{"formula": "Ti5CaO11", "sg": "Pnma", "xc": "HSE06 hybrid DFT", "calculated direct band gap [eV]": 4.50, "calculated energy gap including spin-orbit interaction [eV]": 4.17}